First-principles data

DFT (PBE) run on NdCoB2 (space group Pmn21) finished: cell volume V (8 atoms) = 101.6 Å³